Calculated properties

r2SCAN shifted to the HSE06 gap gives BeMgSe₂ in #122 a photon energy hν at the 1 per micron onset of direct absorption of 4.23 eV, a computed absorption onset relative to the band gap of 0.59 eV, a photon energy hν at the 10 per micron onset of direct absorption of 4.88 eV, a direct-transition absorption coefficient α(589 nm) of 0.00 per μm and a theoretical maximum power conversion efficiency of a 0.5 μm thick solar cell from direct absorption of 0.0 %.
r2SCAN shifted to the HSE06 gap gives NdGaGe2O7 in P21/c (remark: 4f levels left out) a photon energy hν at the 1 per micron onset of direct absorption of 5.24 eV, a computed absorption onset relative to the band gap of 0.27 eV, a photon energy hν at the 10 per micron onset of direct absorption of 6.10 eV, a direct-transition absorption coefficient α(589 nm) of 0.00 per μm and a theoretical maximum power conversion efficiency of a 0.5 μm thick solar cell from direct absorption of 0.0 %.
r2SCAN+U shifted to the HSE06 gap predicts that Fe₂O₁₈Se₆Sr₃ in #167 has a photon energy hν at the 1 per micron onset of direct absorption of 3.51 eV, a computed absorption onset relative to the band gap of 0.01 eV, a photon energy hν at the 10 per micron onset of direct absorption of 3.69 eV, a direct-transition absorption coefficient α(589 nm) of 0.00 per μm and a theoretical maximum power conversion efficiency of a 0.5 μm thick solar cell from direct absorption of 1.2 %.
r2SCAN+rVV10 shifted to the HSE06 gap predicts that C₁₂H₁₁ClN₄O₄ in #2 has a photon energy hν at the 1 per micron onset of direct absorption of 3.01 eV, a computed absorption onset relative to the band gap of 0.22 eV, a photon energy hν at the 10 per micron onset of direct absorption of 3.99 eV, a direct-transition absorption coefficient α(589 nm) of 0.00 per μm and a theoretical maximum power conversion efficiency of a 0.5 μm thick solar cell from direct absorption of 4.0 %.
r2SCAN+rVV10 shifted to the HSE06 gap predicts that Ag(NH₃)CN in #57 has a photon energy hν at the 1 per micron onset of direct absorption of 3.44 eV, a computed absorption onset relative to the band gap of 0.40 eV, a photon energy hν at the 10 per micron onset of direct absorption of 3.79 eV, a direct-transition absorption coefficient α(589 nm) of 0.00 per μm and a theoretical maximum power conversion efficiency of a 0.5 μm thick solar cell from direct absorption of 1.3 %.
r2SCAN+rVV10 shifted to the HSE06 gap predicts that C₄H₉NO in #14 has a photon energy hν at the 1 per micron onset of direct absorption of 6.72 eV, a computed absorption onset relative to the band gap of 0.09 eV, a photon energy hν at the 10 per micron onset of direct absorption of 7.15 eV, a direct-transition absorption coefficient α(589 nm) of 0.00 per μm and a theoretical maximum power conversion efficiency of a 0.5 μm thick solar cell from direct absorption of 0.0 %.
r2SCAN+rVV10 shifted to the HSE06 gap gives Br₂Eu in #164 a photon energy hν at the 1 per micron onset of direct absorption of 3.29 eV, a computed absorption onset relative to the band gap of 0.11 eV, a photon energy hν at the 10 per micron onset of direct absorption of 3.54 eV, a direct-transition absorption coefficient α(589 nm) of 0.00 per μm and a theoretical maximum power conversion efficiency of a 0.5 μm thick solar cell from direct absorption of 2.2 %.
r2SCAN+rVV10 shifted to the HSE06 gap gives C₁₆H₁₃F₆N₅O in #1 a photon energy hν at the 1 per micron onset of direct absorption of 5.30 eV, a computed absorption onset relative to the band gap of 0.42 eV, a photon energy hν at the 10 per micron onset of direct absorption of 5.44 eV, a direct-transition absorption coefficient α(589 nm) of 0.00 per μm and a theoretical maximum power conversion efficiency of a 0.5 μm thick solar cell from direct absorption of 0.0 %.
r2SCAN shifted to the HSE06 gap with spin–orbit coupling predicts that Cl₉Mg₂PbRb₃ in #164 has a photon energy hν at the 1 per micron onset of direct absorption of 4.66 eV, a computed absorption onset relative to the band gap of 0.43 eV, a photon energy hν at the 10 per micron onset of direct absorption of 4.66 eV, a direct-transition absorption coefficient α(589 nm) of 0.00 per μm and a theoretical maximum power conversion efficiency of a 0.5 μm thick solar cell from direct absorption of 0.0 %.
r2SCAN+rVV10 shifted to the HSE06 gap predicts that Cs5KH6 in C2/m has a photon energy hν at the 1 per micron onset of direct absorption of 3.32 eV, a computed absorption onset relative to the band gap of 0.04 eV, a photon energy hν at the 10 per micron onset of direct absorption of 4.04 eV, a direct-transition absorption coefficient α(589 nm) of 0.00 per μm and a theoretical maximum power conversion efficiency of a 0.5 μm thick solar cell from direct absorption of 2.1 %.
r2SCAN+rVV10 shifted to the HSE06 gap gives Cl₇Cs₂Pb₂Rb in #139 a photon energy hν at the 1 per micron onset of direct absorption of 3.17 eV, a computed absorption onset relative to the band gap of 0.00 eV, a photon energy hν at the 10 per micron onset of direct absorption of 3.78 eV, a direct-transition absorption coefficient α(589 nm) of 0.00 per μm and a theoretical maximum power conversion efficiency of a 0.5 μm thick solar cell from direct absorption of 3.0 %.
r2SCAN shifted to the HSE06 gap predicts that sillimanite-type FLiO₄SZn has a photon energy hν at the 1 per micron onset of direct absorption of 7.75 eV, a computed absorption onset relative to the band gap of 1.05 eV, a photon energy hν at the 10 per micron onset of direct absorption of 8.62 eV, a direct-transition absorption coefficient α(589 nm) of 0.00 per μm and a theoretical maximum power conversion efficiency of a 0.5 μm thick solar cell from direct absorption of 0.0 %.
r2SCAN+U shifted to the HSE06 gap gives CoPO4 in C2221 a photon energy hν at the 1 per micron onset of direct absorption of 2.98 eV, a computed absorption onset relative to the band gap of 0.01 eV, a photon energy hν at the 10 per micron onset of direct absorption of 3.08 eV, a direct-transition absorption coefficient α(589 nm) of 0.00 per μm and a theoretical maximum power conversion efficiency of a 0.5 μm thick solar cell from direct absorption of 4.9 %.
r2SCAN shifted to the HSE06 gap with spin–orbit coupling predicts that Sr3TeO4I2 in Amm2 has a photon energy hν at the 1 per micron onset of direct absorption of 4.50 eV, a computed absorption onset relative to the band gap of 0.30 eV, a photon energy hν at the 10 per micron onset of direct absorption of 5.07 eV, a direct-transition absorption coefficient α(589 nm) of 0.00 per μm and a theoretical maximum power conversion efficiency of a 0.5 μm thick solar cell from direct absorption of 0.0 %.
r2SCAN shifted to the HSE06 gap predicts that GeO₃Zn in #15 has a photon energy hν at the 1 per micron onset of direct absorption of 4.40 eV, a computed absorption onset relative to the band gap of 0.53 eV, a photon energy hν at the 10 per micron onset of direct absorption of 5.37 eV, a direct-transition absorption coefficient α(589 nm) of 0.00 per μm and a theoretical maximum power conversion efficiency of a 0.5 μm thick solar cell from direct absorption of 0.0 %.
r2SCAN+U shifted to the HSE06 gap gives KMnO₂ in #11 a photon energy hν at the 1 per micron onset of direct absorption of 4.09 eV, a computed absorption onset relative to the band gap of 0.17 eV, a photon energy hν at the 10 per micron onset of direct absorption of 4.88 eV, a direct-transition absorption coefficient α(589 nm) of 0.00 per μm and a theoretical maximum power conversion efficiency of a 0.5 μm thick solar cell from direct absorption of 0.0 %.
r2SCAN shifted to the HSE06 gap predicts that Ba8Zr3Sb4O24 in I4/mmm has a photon energy hν at the 1 per micron onset of direct absorption of 5.93 eV, a computed absorption onset relative to the band gap of 0.83 eV, a photon energy hν at the 10 per micron onset of direct absorption of 6.26 eV, a direct-transition absorption coefficient α(589 nm) of 0.00 per μm and a theoretical maximum power conversion efficiency of a 0.5 μm thick solar cell from direct absorption of 0.0 %.
r2SCAN shifted to the HSE06 gap predicts that ClO₃SrV in #62 has a photon energy hν at the 1 per micron onset of direct absorption of 3.55 eV, a computed absorption onset relative to the band gap of 0.12 eV, a photon energy hν at the 10 per micron onset of direct absorption of 4.59 eV, a direct-transition absorption coefficient α(589 nm) of 0.00 per μm and a theoretical maximum power conversion efficiency of a 0.5 μm thick solar cell from direct absorption of 0.9 %.
r2SCAN+U shifted to the HSE06 gap gives F₉Na₃NiZn₂ in #164 a photon energy hν at the 1 per micron onset of direct absorption of 6.22 eV, a computed absorption onset relative to the band gap of 0.77 eV, a photon energy hν at the 10 per micron onset of direct absorption of 6.93 eV, a direct-transition absorption coefficient α(589 nm) of 0.00 per μm and a theoretical maximum power conversion efficiency of a 0.5 μm thick solar cell from direct absorption of 0.0 %.
r2SCAN shifted to the HSE06 gap predicts that AuKN₄O₁₂ in #14 has a photon energy hν at the 1 per micron onset of direct absorption of 3.90 eV, a computed absorption onset relative to the band gap of 0.02 eV, a photon energy hν at the 10 per micron onset of direct absorption of 4.03 eV, a direct-transition absorption coefficient α(589 nm) of 0.00 per μm and a theoretical maximum power conversion efficiency of a 0.5 μm thick solar cell from direct absorption of 0.1 %.
r2SCAN+rVV10 shifted to the HSE06 gap predicts that C11H9CeN2O7 in P-1 has a photon energy hν at the 1 per micron onset of direct absorption of 3.25 eV, a computed absorption onset relative to the band gap of 0.00 eV, a photon energy hν at the 10 per micron onset of direct absorption of 5.90 eV, a direct-transition absorption coefficient α(589 nm) of 0.00 per μm and a theoretical maximum power conversion efficiency of a 0.5 μm thick solar cell from direct absorption of 1.8 %.
r2SCAN shifted to the HSE06 gap predicts that CsF₂NO₄S₂ in #14 has a photon energy hν at the 1 per micron onset of direct absorption of 8.13 eV, a computed absorption onset relative to the band gap of 0.49 eV, a photon energy hν at the 10 per micron onset of direct absorption of 8.18 eV, a direct-transition absorption coefficient α(589 nm) of 0.00 per μm and a theoretical maximum power conversion efficiency of a 0.5 μm thick solar cell from direct absorption of 0.0 %.
r2SCAN+U shifted to the HSE06 gap predicts that Al₄Fe₂O₁₂Zn₃ in #12 has a photon energy hν at the 1 per micron onset of direct absorption of 3.55 eV, a computed absorption onset relative to the band gap of 0.07 eV, a photon energy hν at the 10 per micron onset of direct absorption of 4.71 eV, a direct-transition absorption coefficient α(589 nm) of 0.00 per μm and a theoretical maximum power conversion efficiency of a 0.5 μm thick solar cell from direct absorption of 1.0 %.
r2SCAN shifted to the HSE06 gap predicts that Na₂O₅S₂ in #14 has a photon energy hν at the 1 per micron onset of direct absorption of 4.90 eV, a computed absorption onset relative to the band gap of 0.01 eV, a photon energy hν at the 10 per micron onset of direct absorption of 5.00 eV, a direct-transition absorption coefficient α(589 nm) of 0.00 per μm and a theoretical maximum power conversion efficiency of a 0.5 μm thick solar cell from direct absorption of 0.0 %.